Simulation summary

- Rb5RuO4F2 (space group Amm2): r2SCAN shifted to the HSE06 gap n$_a$(589 nm) 1.71, refractive index n$_b$ at 589 nm 1.71, index of refraction for c-polarized light (589 nm) 1.70
- Ba3MnFe2O8 (space group P-3m1): r2SCAN+U shifted to the HSE06 gap n(E ⊥ c) at 589 nm 2.65, index of refraction for c-polarized light (589 nm) 2.79
- RbLi2(NH2)3 (space group Cmcm, No. 63): r2SCAN+rVV10 shifted to the HSE06 gap n$_a$(589 nm) 1.62, refractive index n$_b$ at 589 nm 1.62, index of refraction for c-polarized light (589 nm) 1.71
- Rb$_2$Tl$_3$NpO$_6$ (space group C2/m, monoclinic): r2SCAN shifted to the HSE06 gap refractive index at 589 nm in a direction 7° from the a axis 2.18, refractive index n$_b$ at 589 nm 2.21, refractive index (589 nm, nearly ⊥ ab plane) 2.27
- CsBiSnBr$_6$ (space group P312, trigonal): r2SCAN+rVV10 shifted to the HSE06 gap n(E ⊥ c) at 589 nm 2.12, index of refraction for c-polarized light (589 nm) 2.10
- BiScSe$_3$ (space group P2$_1$/m, monoclinic): r2SCAN shifted to the HSE06 gap with spin–orbit coupling refractive index n$_b$ at 589 nm 3.58, refractive index at 589 nm in a direction 37° from the a axis 3.70, n(589 nm) at 47° from c 4.28
- orthorhombic CaGe$_2$O$_5$: r2SCAN shifted to the HSE06 gap n$_a$(589 nm) 1.83, refractive index n$_b$ at 589 nm 1.91, index of refraction for c-polarized light (589 nm) 1.90
- Zn$_3$MnCr$_8$Se$_{16}$ (space group R3m, rhombohedral): r2SCAN shifted to the HSE06 gap n(E ⊥ c) at 589 nm 3.79, index of refraction for c-polarized light (589 nm) 3.80
- BiAsO$_3$ (space group P2$_1$/c, monoclinic): r2SCAN shifted to the HSE06 gap with spin–orbit coupling refractive index n$_b$ at 589 nm 2.33, refractive index at 589 nm in a direction 24° from the a axis 2.38, n(589 nm) at 57° from c 2.42
- CsMnPuI6 (space group P312): r2SCAN+U+rVV10 shifted to the HSE06 gap n(E ⊥ c) at 589 nm 1.88, index of refraction for c-polarized light (589 nm) 1.84
- C$_8$H$_8$AgF$_3$N$_4$O$_3$S (space group P$\bar{1}$, triclinic): r2SCAN+rVV10 shifted to the HSE06 gap real part of the refractive index at 589 nm with the electric field 38° off the b axis 1.56, n(589 nm) at 26° from c 1.81, refractive index at 589 nm in a direction 47° from the a axis 1.86
- Tl2RuCl2F4 (space group P-1, No. 2): r2SCAN shifted to the HSE06 gap n(589 nm) at 59° from c 1.66, real part of the refractive index at 589 nm with the electric field 6° off the b axis 1.86, refractive index at 589 nm in a direction 21° from the a axis 1.90